Computed values

Rh (Fm-3m), migration of the Ga_Rh–V_Rh pair, fcc by r2SCAN meta-GGA → migration barrier (in all three dimensions) 1.63 eV, top of the highest hop in which the guest moves 0.59 eV, activation energy of diffusion 3.36 eV, vacancy formation energy 1.81 eV, solute-vacancy binding energy (positive if they attract) 0.08 eV
TiFe4Cu (F-43m) by r2SCAN + SOC → orbital moments (spins along a, Ti) -0.025 μB, orbital moments (spins along a, Fe) 0.037 μB, orbital moments (spins along a, Cu) 0.015 μB
CaAuZnAl2 (Imm2) by r2SCAN meta-GGA → states at the Fermi level per eV per atom of its element (Ca 3d) 0.40, states at the Fermi level per eV per atom of its element (Au 5d) 0.077, states at the Fermi level per eV per atom of its element (Zn 3d) 0.013, states at the Fermi level per eV per atom of its element (Al 3p) 0.48
C4H6FN3Zn (I-42d) by HSE06 hybrid DFT → computed least direct gap 6.30 eV, computed band gap with spin-orbit coupling 6.30 eV
AgAu5Sn (C2/c) by r2SCAN meta-GGA → field gradient Vzz (Ag) 4.98 ×10²¹ V/m², field gradient's asymmetry (Ag) 0.34, field gradient Vzz (Sn) -12.5 ×10²¹ V/m², field gradient's asymmetry (Sn) 0.17
schafarzikite-type ZnSb2O4 by r2SCAN meta-GGA → energy above hull 0.0 meV/atom, cohesive energy 4.04 eV/atom, density 5.68 g/cm³, formation energy with spin-orbit coupling -1.470 eV/atom
Ag6InSb (P4/mmm) by r2SCAN meta-GGA → quadrupole coupling size (Sb) 37.2 MHz, highest NQR line (Sb) 11.1 MHz
Zn2SnO4 (P4122) by r2SCAN meta-GGA → mean linear thermal expansion (1000 K) 9.0 ppm/K, mean linear thermal expansion (1300 K) 9.1 ppm/K
Sn/ZnSe (110) interface by r2SCAN meta-GGA → interface energy 0.551 J/m²
Y2Co4AlGa3 (Amm2) by optB86b-vdW (remark: doubtful: it includes the strain energy of another functional's geometry) → formation energy -0.45 eV per atom
zinc-blende CdTe (F-43m), (As_Te + V_Cd) complex by r2SCAN meta-GGA (remark: the host may rearrange around As_Te–v_Cd(-1); As_Te–v_Cd can rearrange into a lower defect) → transition level above valence band (-1/-2) 0.53 eV
Ba2Cu3ZnF14 (C2/c) by r2SCAN meta-GGA → energy above hull 19 meV/atom, cohesive energy 4.12 eV/atom, density 5.23 g/cm³
BaAl(BO3)F2 (P63/m) by r2SCAN meta-GGA → field gradient Vzz (Ba) -2.51 ×10²¹ V/m², field gradient's asymmetry (Ba) 0.00, quadrupole coupling size (Ba) 14.3 MHz, highest NQR line (Ba) 7.17 MHz, field gradient Vzz (Al) 1.55 ×10²¹ V/m², field gradient's asymmetry (Al) 0.00
RbTaF3 (Pm-3m) by r2SCAN meta-GGA (remark: doubtful: the cells may be in different spin or electronic states, so their differences needn't come from the stated change) → computed band gap 0.00 eV
MgZrO3 (R-3), hole carriers by r2SCAN + SOC → Seebeck coefficient at 300 K (doping 1e+18 per cm³) 817 μV/K, Seebeck coefficient at 300 K (doping 1e+19 per cm³) 618 μV/K, Seebeck coefficient at 300 K (doping 1e+20 per cm³) 420 μV/K, Seebeck coefficient at 300 K (doping 1e+21 per cm³) 222 μV/K
BaSr2As2 (P-3m1) by GGA-PBEsol → elastic constant C33 26.45 GPa, elastic constant C44 26.67 GPa, Poisson's ratio (Hill average) 0.292, longitudinal speed of sound in a polycrystal 3.376 km/s, transverse speed of sound in a polycrystal 1.830 km/s, elastic Debye temperature 185.9 K
Pm-3m PbTiO3(100) on Pnma Sb2Se3(100) by r2SCAN+rVV10 → work of separation 0.395 J/m², shortest distance across 2.70 Å, interface dipole 0.381 eV
ZnSnSb2 (I-42d), on the r2SCAN+rVV10 structure by r2SCAN+rVV10 with independent particles and G0W0's gap, where absorption reaches 1 per μm → computed optical gap 0.57 eV; vs measured: band gap 0.4 eV (chalcopyrite, 298 K)
Ta6W5Mo (Immm) by r2SCAN meta-GGA → elastic constant (C11) 349 GPa, elastic constant (C12) 193 GPa, elastic constant (C13) 221 GPa, elastic constant (C22) 376 GPa, elastic constant (C23) 193 GPa, elastic constant (C33) 348 GPa
Au2TiIn (Fm-3m) by r2SCAN meta-GGA (remark: has imaginary modes) → most imaginary phonon frequency -15 cm-1, highest phonon frequency 206 cm-1
Ni3CuAl2 (P4/mmm) by MACE-MPA-0 (machine-learned potential) (remark: without LO-TO splitting) → highest zone-center phonon 319 cm⁻¹
ZnHg4SSe4 (Imm2), on the lattice of ZnCd4SSe4 by GGA-PBEsol → computed band gap 0.00 eV
Y3SbO7 (Cmcm), (001) slab, Y2O3 termination above 2 O, from the bulk band edges by r2SCAN meta-GGA → surface electron affinity 0.93 eV
Ag2HgGeS4 (I-42m), -2% biaxial strain in the (001) plane by r2SCAN meta-GGA → energy relative to the unstrained cell 3.207 meV/atom, mean in-plane stress, positive in tension -1.131 GPa
NaInSTe (Cc) by GGA-PBEsol → electron effective mass 0.22 electron masses
RbTmP4O12 (P21/c), V_O, 4e site (0.16, 0.71, 0.1) by r2SCAN with HSE06 band edges → zero phonon line (electron capture at charge +1) 5.51 eV, relaxation energy (electron capture at charge +1) 1.87 eV, mean phonon energy (electron capture at charge +1) 87 meV, lower bound on the Huang Rhys factor (electron capture at charge +1) 21.4, classical barrier to nonradiative capture (electron capture at charge +1) 1.77 eV, emission peak if radiative (electron capture at charge +1) 3.64 eV
a-ZrO2–Tc3Ir interface by r2SCAN meta-GGA (remark: a learned potential made the glass; this method failed a lab check: effective work function on HfO₂) → effective work function 4.421 eV
OsNi6Cu (P4/mmm) by r2SCAN+rVV10 (remark: doubtful: a missing or small moment may come from starting with too little spin, or none) → formation energy 0.11 eV per atom
Sc4InC2Pb (P-6m2) by DFT-LDA (remark: doubtful: it includes the strain energy of another functional's geometry) → formation energy -0.65 eV per atom
HfO2 (Pca21), cobalt hopping between interstitial positions, polar orthorhombic, neutral, unpaired electrons: 1 by r2SCAN meta-GGA → migration barrier (along [0 0 1]) 1.56 eV, upper bound on the migration barrier (within the (0 1 0) plane) 1.95 eV, upper bound on the migration barrier (in all three dimensions) 3.02 eV
Mn3SnO8 (R-3m) by r2SCAN+U shifted to the HSE06 gap → refractive index at 589 nm (across c) 2.41, refractive index at 589 nm (along c) 2.31
Dy2O3 (Ia-3), interstitial Ru, in the growth that favours it most by r2SCAN with HSE06 band edges (remark: further charges may be stable) → formation energy with Fermi level in mid gap 3.19 eV